Calculated properties

Calculations on BiSbF$_{7}$ [P1] with derived from HSE06, and from the study of self-trapping (r²SCAN+rVV10, with the carrier's self-interaction removed), with any spin-orbit correction yield a computed E$_{g}$ (incl. any SOC shift) − small electron polaron level depth of 1.21 eV.